Formula	Symmetry	System	Method	Result
VMgF5	#15	-	r²SCAN+U	m_e*[100] 19 m_e; electron mass parallel to the b-axis 23 m_e
Ga3InP2Sb2	#115	-1% biaxial strain in the (001) plane	r²SCAN+D3(BJ)	computed energy band gap 0.44 eV
Tl2O (dithallium oxide)	-	2D form	WC	ionization potential (IP) 4.87 eV
HgLi2GeSe4	#121	-	r²SCAN+rVV10	Li root mean square displacement (1D RMSD) at 0 K 0.092 angstrom; Hg root mean square displacement (1D RMSD) at 0 K 0.046 angstrom; Ge root mean square displacement (1D RMSD) at 0 K 0.043 angstrom; Se root mean square displacement (1D RMSD) at 0 K 0.048 angstrom
AuCu2Ca5	#140	-	r²SCAN	mean net atomic charge of Ca from Bader analysis 1.25 e; mean net atomic charge of Cu from Bader analysis -1.70 e; mean net atomic charge of Au from Bader analysis -2.78 e
pyrite-type iron ditelluride	-	(001) surface, 9.3 Å film	LDA	CBM depth below vacuum 4.63 eV
Bi4RhTe	#15	-	r²SCAN+rVV10	formation energy from the elements -0.10 eV/atom
Pu4KS8	#12	-	r²SCAN+rVV10	Pu spin moment magnitude (with SOC) 3.99 μ_B; total spin magnetic moment with spin-orbit coupling 16.37 μB per formula unit
GaInCuAgTe4	#82	-	r²SCAN+rVV10	percent change in lattice parameter a per 1% change in volume 0.33; percent expansion of the c axis for 1% volume expansion 0.35
PtSnZrTe6	#8	-	HSE06+D3(BJ)	computed energy band gap 0.00 eV
FeLaTeO6	#163	-	r²SCAN+U	root-mean-square displacement of lanthanum along the c axis at 298 K 0.066 angstrom; r.m.s. amplitude of thermal vibration of La transverse to the c-axis at T = 298 K 0.087 angstrom; root-mean-square displacement of iron along the c axis at 298 K 0.088 angstrom; r.m.s. amplitude of thermal vibration of Fe transverse to the c-axis at T = 298 K 0.066 angstrom; root-mean-square displacement of tellurium along the c axis at 298 K 0.068 angstrom; r.m.s. amplitude of thermal vibration of Te transverse to the c-axis at T = 298 K 0.059 angstrom
Pd4TiZrHfP4	#6	-	r²SCAN	modulus of elasticity in shear 68.8 GPa; modulus of elasticity in tension 180 GPa; Poisson's ratio (μ) 0.30; volumetric mass density 8.08 g/cm^3; modulus of hydrostatic compression 152 GPa; universal anisotropy 0.27
AuCeGe	#186	-	r²SCAN	avg. Bader vol. (Ce) 21.1 Å³; avg. Bader vol. (Au) 26.0 Å³; avg. Bader vol. (Ge) 22.5 Å³
Ga4InPt	#11	-	r²SCAN	In-site V_zz 12.4 ×10²¹ V/m²; η_Q(In) 0.88; size of the In NMR quadrupolar coupling C_Q 232 MHz; highest In NQR frequency 36.1 MHz
Zn3Ni2Y2	#12	-	r²SCAN	density of electronic states at ε_F 0.49 per eV per atom
Rb2VBr5	I4mm	-2.4% uniaxial strain along [001], other dimensions held	r²SCAN	magnetic moment per atom 0.25 μB per atom